* SnAl2Pd8 (#12): r²SCAN elastic constant (C46) 5.8 GPa
* ScZrV2O6 (P1): r2SCAN+U elastic constant (C45) 2.5 GPa, elastic constant (C46) -4.1 GPa, elastic constant (C56) -9.3 GPa
* VW4O12 (Fmmm): r2SCAN+U elastic constant (C11) 550 GPa, elastic constant (C12) 0.2 GPa, elastic constant (C13) -3.8 GPa, elastic constant (C22) 314 GPa, elastic constant (C23) 175 GPa, elastic constant (C33) 330 GPa
* C5H4O2N4 (#2): r2SCAN+rVV10 elastic constant (C11) 72.7 GPa, elastic constant (C12) 7.1 GPa, elastic constant (C13) 16.9 GPa, elastic constant (C22) 24.6 GPa, elastic constant (C23) 10.9 GPa, elastic constant (C33) 69.9 GPa
* WBa5N5 (#12): r2SCAN+rVV10 elastic constant (C46) -0.7 GPa
* Al4Zr9O3 (#194): r²SCAN elastic constant (C11) 255 GPa, elastic constant (C12) 89.4 GPa, elastic constant (C13) 73.0 GPa, elastic constant (C33) 274 GPa, elastic constant (C44) 66.4 GPa
* BaO2 (Pnma): r²SCAN elastic constant (C44) 27.3 GPa, elastic constant (C55) 49.7 GPa, elastic constant (C66) 35.6 GPa
* tetragonal chalcocite (cuprous sulfide): r²SCAN elastic constant (C11) 151 GPa, elastic constant (C12) 89.7 GPa, elastic constant (C13) 82.6 GPa, elastic constant (C33) 121 GPa, elastic constant (C44) 41.7 GPa, elastic constant (C66) 25.8 GPa
* LaNiGeSi2 (I4mm): r²SCAN elastic constant (C11) 180 GPa, elastic constant (C12) 73.1 GPa, elastic constant (C13) 66.7 GPa, elastic constant (C33) 195 GPa, elastic constant (C44) 68.2 GPa, elastic constant (C66) 70.0 GPa
* IrFe4 (#87): r²SCAN elastic constant (C11) 302 GPa, elastic constant (C12) 147 GPa, elastic constant (C13) 164 GPa, elastic constant (C33) 298 GPa, elastic constant (C44) 122 GPa, elastic constant (C66) 76.4 GPa
* ZrNiSb (Pnma): r²SCAN elastic constant (C11) 212 GPa, elastic constant (C12) 109 GPa, elastic constant (C13) 90.7 GPa, elastic constant (C22) 211 GPa, elastic constant (C23) 136 GPa, elastic constant (C33) 214 GPa
* TiO(SeO4) (C2/c): r²SCAN elastic constant (C44) 52.4 GPa, elastic constant (C55) 35.9 GPa, elastic constant (C66) 47.6 GPa, elastic constant (C15) 30.5 GPa, elastic constant (C25) 35.2 GPa, elastic constant (C35) 26.0 GPa
* WSr3N4 (#31): r²SCAN elastic constant (C44) 38.7 GPa, elastic constant (C55) 41.5 GPa, elastic constant (C66) 3.9 GPa
* NiCaCN (#129): r²SCAN elastic constant (C11) 229 GPa, elastic constant (C12) 163 GPa, elastic constant (C13) 73.7 GPa, elastic constant (C33) 319 GPa, elastic constant (C44) 72.3 GPa, elastic constant (C66) 137 GPa
* C15H19NO (#2): r2SCAN+rVV10 elastic constant (C45) -0.4 GPa, elastic constant (C46) 0.8 GPa, elastic constant (C56) -0.3 GPa
* Zr2MoO4(PO4)2 (zirconium molybdate phosphate) (#60): r²SCAN elastic constant (C11) 84.0 GPa, elastic constant (C12) 30.8 GPa, elastic constant (C13) 32.8 GPa, elastic constant (C22) 137 GPa, elastic constant (C23) 73.2 GPa, elastic constant (C33) 146 GPa
* Rh3Mg3Sb (#166): r²SCAN elastic constant (C11) 221 GPa, elastic constant (C12) 92.8 GPa, elastic constant (C13) 72.7 GPa, elastic constant (C33) 172 GPa, elastic constant (C44) 48.5 GPa, elastic constant (C14) 10.4 GPa
* AgAl2Se4 (I-4): r2SCAN+rVV10 elastic constant (C11) 45.9 GPa, elastic constant (C12) 32.5 GPa, elastic constant (C13) 33.0 GPa, elastic constant (C33) 39.7 GPa, elastic constant (C44) 13.0 GPa, elastic constant (C66) 11.8 GPa
* Sn3Zr (#63): r²SCAN elastic constant (C11) 122 GPa, elastic constant (C12) 44.4 GPa, elastic constant (C13) 69.1 GPa, elastic constant (C22) 139 GPa, elastic constant (C23) 47.7 GPa, elastic constant (C33) 133 GPa
* ordered Mg0.5Zn2.5Ti2 (#123): r²SCAN elastic constant (C11) 179 GPa, elastic constant (C12) 43.2 GPa, elastic constant (C13) 81.5 GPa, elastic constant (C33) 139 GPa, elastic constant (C44) 101 GPa, elastic constant (C66) 46.9 GPa
* C2H8AgClN2O4 (#14): r2SCAN+rVV10 elastic constant (C44) 8.1 GPa, elastic constant (C55) 9.2 GPa, elastic constant (C66) 8.5 GPa, elastic constant (C15) -3.7 GPa, elastic constant (C25) 0.1 GPa, elastic constant (C35) -3.4 GPa
* C14H20CoN18S2 (#2): r2SCAN+rVV10 elastic constant (C24) -3.4 GPa, elastic constant (C25) -0.3 GPa, elastic constant (C26) -1.5 GPa, elastic constant (C34) -4.0 GPa, elastic constant (C35) 3.0 GPa, elastic constant (C36) -6.8 GPa
* Sc2Pd2Ga3Ge (Cm): r²SCAN elastic constant (C44) 83.0 GPa, elastic constant (C55) 72.5 GPa, elastic constant (C66) 43.5 GPa, elastic constant (C15) -0.2 GPa, elastic constant (C25) 3.6 GPa, elastic constant (C35) 2.1 GPa
* Ca2Cu2Al (C2/c): r²SCAN elastic constant (C11) 84.5 GPa, elastic constant (C12) 26.8 GPa, elastic constant (C13) 48.9 GPa, elastic constant (C22) 83.5 GPa, elastic constant (C23) 40.4 GPa, elastic constant (C33) 80.3 GPa